Calculated properties

With GGA-PBEsol, we obtain for Ti₄FeMgO₈ (#216) (remark: doubtful; another spin order may be lower) a net moment of 2.78 μB/formula unit.
Calculations on orthorhombic VCuLiO₄ with B3LYP (remark: in its own antiferromagnetic order) yield a net moment of 0.00 μB/formula unit.
Calculations on AlB2-type GdB₂ with TASK yield a net moment of 7.58 μB/formula unit.
With r2SCAN meta-GGA, we obtain for Fe₅B₆ (#65) a net moment of 9.09 μB/formula unit.